First-principles data

Bi₂Sb₂Se₃ in #166 | r2SCAN+D4 | volume per atom: 30.1 Å³/atom